First-principles data

Q: What does DFT (r2SCAN) give for Cr6Ga3CN2 (P63/mcm)?
A: The maximum local magnetic moment is 2.34 μB, the magnetisation μ0M is 0.00 T, the absolute DOS spin polarization at EF is 0.00 % and the lowest energy among non-FM spin configurations, referenced to FM is -149.3 meV per magnetic atom.

Task: estimate the r2SCAN+rVV10 result for a (001)-oriented surface of La2PtPd2 (Immm) (12.1 Å thick film).
Answer: vacuum work function 2.43 eV

Q: What does hybrid DFT (HSE06) give for AuNpI6 (C2/m)?
A: The calculated E_gap is 0.40 eV.

Task: estimate the DFT (r2SCAN) result for SiC (Cm).
Answer: average distance from the C site to its 4 nearest neighbors 1.837 angstrom

Task: estimate the r2SCAN+rVV10 result for Sc2InTe4 (Cmcm).
Answer: E_f -1.07 eV per atom

Task: estimate the PET-MAD-S 1.6 (machine-learned potential) result for CaYC4 (Cmmm) (+1% axial strain in the [001] direction).
Answer: wavenumber of the lowest-lying optical phonon at the Brillouin zone centre (negative if imaginary) 98.63 cm⁻¹

Q: What does DFT (r2SCAN) give for the interface between TiSe and β-Ga2O3(-201)?
A: The interfacial energy σ is -1.96 J/m².

Q: What does DFT (r2SCAN) give for an electron trapped by its own lattice distortion in aragonite-type PbCO3?
A: The energy gain upon self-trapping is 0.20 eV, the depth of the level below the bottom of the conduction band is 2.47 eV and the energy cost of the lattice distortion is 2.27 eV.

Q: What does optPBE-vdW give for U2Ta (I4/mmm)?
A: The E_f is 0.17 eV per atom.

Task: estimate the DFT (r2SCAN) result for Sr2IrGa7 (P-4m2).
Answer: Sr-4d N(EF) per eV per Sr atom 0.34, Ir-5d N(EF) per eV per Ir atom 0.91, Ga-4s N(EF) per eV per Ga atom 0.056 and Ga-4p N(EF) per eV per Ga atom 0.28

Task: estimate the r2SCAN+rVV10 result for BaLa5Bi6 (C2/m).
Answer: zz component of the Ba electric-field-gradient tensor in its principal axis system 0.32 ×10²¹ V/m², (Vxx − Vyy)/Vzz at the Ba site 0.39, absolute value of the nuclear quadrupole coupling constant of barium 1.80 MHz and highest ν_NQR(Ba) 0.922 MHz

Q: What does DFT (r2SCAN) give for the (302) surface of SrGd2O4 (Pnma)?
A: The surface energy per unit area is 1.13 J/m².

Q: What does r2SCAN+rVV10 give for a body-centered cubic Ta(110)/orthorhombic ZnSiN2(010) junction, fit 2 (remark: this method failed a lab check: work of separation)?
A: The W_sep is 3.29 J/m².

Task: estimate the r2SCAN+U result for LiUSiO5 (C2/c).
Answer: energy above the hull (EAH) 17 meV/atom and density ρ 5.23 g cm⁻³

Q: What does DFT (r2SCAN) give for AuRu(PO4)2 (P-1)?
A: The conduction-band effective mass is 2.50 m0.

Task: estimate the r2SCAN+rVV10 result for LiTlGe2Cl6 (C2/c).
Answer: zz component of the Li electric-field-gradient tensor in its principal axis system -0.079 ×10²¹ V/m², (Vxx − Vyy)/Vzz at the Li site 0.11, absolute value of the nuclear quadrupole coupling constant of lithium 0.076 MHz, highest ν_NQR(Li) 0.038 MHz, zz component of the Tl electric-field-gradient tensor in its principal axis system 8.81 ×10²¹ V/m² and (Vxx − Vyy)/Vzz at the Tl site 0.60